1. orthorhombic calcium palladium oxide CaPd3O6 (space group Cmmm): r²SCAN shifted to the HSE06 gap calculated energy difference ΔE (absorption onset minus band gap) 0.31 eV, photon energy at which the direct absorption coefficient reaches 10 μm⁻¹ 1.87 eV, 589 nm absorption coefficient due to k-conserving transitions 9.2 per μm, ideal solar cell efficiency η (thickness L = 0.5 μm, direct absorption) 25.4 %